Computed values

## Zr₃ZnC (space group No. 63)
r2SCAN results
superconducting pairing gap: 0.13 meV
London length λL: 76 nm
coherence length ξ: 350 nm
γ (with electron-phonon mass enhancement): 11 mJ/(K² mol of formula units)
density of states at the Fermi level for both spins: 0.63 per eV per atom
ωp: 3.1 eV

## CsVF4 (space group P2/c)
r2SCAN+U results
highest spin moment in any atom-centred sphere: 1.50 μB
min E(other magnetic orders) − min E(altermagnetic orders): -0.6 meV per magnetic atom

## BaRh₂Ge₂ (space group No. 139)
r2SCAN results
percent a-axis strain at 1% volumetric strain: 0.12
relative change in cell parameter c (%) for a relative volume change of 1%: 0.77

## ZrPt6Cu5 (space group Cmmm)
r2SCAN results
ρλ along the worst axis: 15.3 ×10⁻¹⁶ Ω m²

## MgTiRhAl (space group F-43m)
r2SCAN results
distance to the convex hull: 64 meV/atom
atomization energy per atom: 4.47 eV atom⁻¹
calculated density: 5.56 g/cm^3

## chalcopyrite BeSnP₂
DD-RSH-CAM with spin-orbit coupling results
calculated bandgap energy: 1.66 eV

## Ba₄Lu₂O₄(O₂)₃ (space group No. 2)
r2SCAN results
volume per atom: 17.0 Å^3/atom

## SrSeO₃ (space group No. 11), Na(Sr)
r2SCAN with HSE06 band edges results
remark: further charges may be stable
ε(0/−) − Ev: 0.83 eV
Ec − ε(0/−): 4.32 eV

## BaMgIn11 (space group C2/m), (001) surface, ending in BaIn2 over 2 In and, on the other side, ending in 2 In over 2 In and MgIn
r2SCAN results
average surface energy: 0.38 J/m^2
average of the principal surface stresses (mean of both faces, tension positive): 0.4 N/m

## Ba₃Ge₂Si₂ (space group No. 12)
r2SCAN results
average Bader volume of Ba: 29.7 Å^3
average Bader volume of Ge: 37.3 Å^3
average Bader volume of Si: 25.6 Å^3

## K₄LiPa₃S₈ (space group No. 166)
HSE06 results
calculated Eg (one spin channel): 3.47 eV

## PaAt₄ (space group No. 12)
r2SCAN+rVV10 results
conduction-band mass along the layers: 19 m_e
m*_DOS (electrons): 11 m_e
CB effective density of states at 300 K: 9.1e+20 cm^-3
E(next same-spin CB) − E(lowest CB): 0.02 eV
effective mass of holes: 48 m_e
hole eff. mass (in-plane): 33 m_e